First-principles data

DFT-LDA run on CaAl2Si2 in P-3m1 finished: unit cell volume = 100.5 Å³, number of atoms in the cell = 5, volume per atom = 20.09 Å³
r2SCAN meta-GGA run on Ti2CAs in R3m finished: volume of the conventional unit cell (hexagonal axes) = 159.2 Å³, number of formula units Z = 3, volume per atom = 13.27 Å³